When CsNaHgTe$_2$ (Pnma) (temperature: 300) is calculated with Boltzmann equation in PET-MAD, on a structure that the potential relaxed and DFT didn't, the mean width of the phonons, as a share of their frequency, at 300 K by the Boltzmann equation in a learned potential is 9.91 %.